Simulation summary

Formula; Symmetry; Theory; Crystal density [g/cm³]; Energy above the lowest-energy combination of other phases [meV per atom]; Cohesive energy Ec [eV per atom]
K2PdBr2F2; Pmm2; r2SCAN+rVV10; 3.77; 36; 3.41